First-principles data

monoclinic Ca$_{2}$GeS$_{4}$ (P2$_{1}$/m), +1.2% axial strain in the [001] direction | r2SCAN meta-GGA | calculated bandgap 2.61 eV
monoclinic Mg$_{3}$Te$_{7}$Zn$_{4}$ (Cm), using the Cd$_{3}$Zn$_{4}$Te$_{7}$ cell parameters | r2SCAN+SOC | calculated bandgap 1.83 eV
Ti2VAlC (P4/mmm) | r2SCAN meta-GGA | calculated bandgap 0.00 eV
orthorhombic O$_{3}$Sr$_{2}$Zn (Imm2) | HSE06 hybrid DFT | calculated bandgap 2.79 eV